Q: What does optB88-vdW give for Al5P2As2Bi in R3m?
A: The cell volume V (hexagonal axes) is 722.1 Å³ and the number of atoms in the cell is 30.

Q: What does PET-OMat-S (machine-learned potential) give for MgLa3N in Pmmm?
A: The unit cell volume (Z = 1) is 139.3 Å³ and the volume per atom is 27.87 Å³.